Computed values

## Ca1 Hf1 Ir2 in P4/mmm, no. 123
r2SCAN meta-GGA results
modulus of elasticity in shear: 66.2 GPa
Young's modulus: 171 GPa
ν: 0.29
density: 13.5 g cm⁻³
modulus of hydrostatic compression: 135 GPa
universal anisotropy factor A_U: 0.04

## Cs1 Fe1 O8 S2 in P-3, no. 147
r²SCAN+U results
modulus of elasticity in shear: 22.9 GPa
Young's modulus: 54.4 GPa
ν: 0.19
density: 3.43 g cm⁻³
modulus of hydrostatic compression: 28.0 GPa
universal anisotropy factor A_U: 0.85

## Sc2SiSe in Cmcm
r2SCAN meta-GGA results
modulus of elasticity in shear: 63 GPa
Young's modulus: 154 GPa

## La2OSeF2 in P63/m
r2SCAN meta-GGA results
modulus of elasticity in shear: 41.0 GPa
Young's modulus: 105 GPa
ν: 0.28
density: 5.97 g cm⁻³
modulus of hydrostatic compression: 80.1 GPa
universal anisotropy factor A_U: 0.13

## Ge4 Y5 in Cmce, no. 64
r2SCAN meta-GGA results
modulus of elasticity in shear: 28.6 GPa
Young's modulus: 76.1 GPa
ν: 0.33
density: 5.57 g cm⁻³
modulus of hydrostatic compression: 74.8 GPa
universal anisotropy factor A_U: 5.3

## β-lead(II) oxide in Pbcm, no. 57
r²SCAN+rVV10 results
modulus of elasticity in shear: 14.8 GPa
Young's modulus: 38.0 GPa
ν: 0.28
density: 9.64 g cm⁻³
modulus of hydrostatic compression: 24.9 GPa
universal anisotropy factor A_U: 7.5
experiment: density 9.641 g/cm³ (massicot, 300 K, X-ray cell volume), bulk modulus 22.7 GPa (massicot, single crystal, isothermal, single-crystal XRD compression)

## Bi2 La1 Sn1 in P4/mmm, no. 123
r²SCAN+rVV10 results
modulus of elasticity in shear: 14.4 GPa
Young's modulus: 40.0 GPa
ν: 0.39
density: 9.44 g cm⁻³
modulus of hydrostatic compression: 58.2 GPa
universal anisotropy factor A_U: 3.0

## H1 I2 Na3 in Pnma, no. 62
r²SCAN+rVV10 results
modulus of elasticity in shear: 10 GPa
Young's modulus: 26 GPa

## Cu2 Ge1 S1 Te3 Zn1 in Cm, no. 8
r²SCAN+rVV10 results
modulus of elasticity in shear: 28.4 GPa
Young's modulus: 74.1 GPa
ν: 0.30
density: 5.78 g cm⁻³
modulus of hydrostatic compression: 62.7 GPa
universal anisotropy factor A_U: 0.78

## auric oxide (Au2O3) in Fdd2, no. 43
r2SCAN meta-GGA results
modulus of elasticity in shear: 45 GPa
Young's modulus: 119 GPa

## C8H14F2O5 in P-1, no. 2
r²SCAN+rVV10 results
modulus of elasticity in shear: 7.0 GPa
Young's modulus: 18.3 GPa
ν: 0.30
density: 1.58 g cm⁻³
modulus of hydrostatic compression: 11.9 GPa
universal anisotropy factor A_U: 3.1

## Cu1 O4 V1 Zn1 in R-3, no. 148
r²SCAN+U results
modulus of elasticity in shear: 19 GPa
Young's modulus: 54 GPa

## La5 Ni2 Zn1 in I4/mcm, no. 140
r2SCAN meta-GGA results
modulus of elasticity in shear: 6.0 GPa
Young's modulus: 17.1 GPa
ν: 0.43
density: 6.75 g cm⁻³
modulus of hydrostatic compression: 40.1 GPa
universal anisotropy factor A_U: 10

## Pr5Ni19 in R-3m
r2SCAN meta-GGA results
modulus of elasticity in shear: 56.9 GPa
Young's modulus: 150 GPa
ν: 0.32
density: 8.74 g cm⁻³
modulus of hydrostatic compression: 140 GPa
universal anisotropy factor A_U: 0.13

## Ni10 Sc1 Sr1 in Pmmm, no. 47
r2SCAN meta-GGA results
modulus of elasticity in shear: 68.9 GPa
Young's modulus: 179 GPa
ν: 0.30
density: 7.47 g cm⁻³
modulus of hydrostatic compression: 144 GPa
universal anisotropy factor A_U: 0.15

## Al4 O11 Y4 in P1, no. 1
r2SCAN meta-GGA results
modulus of elasticity in shear: 114 GPa
Young's modulus: 283 GPa